Calculated properties

Cs₄RhO₄ (No. 12), (010) facet, d_slab = 6.6 Å | DFT-r2SCAN | surface electron affinity 0.6 eV
BiNbO₄ (No. 15), (010) facet, d_slab = 5.6 Å | HISS+SOC | surface electron affinity 4.9 eV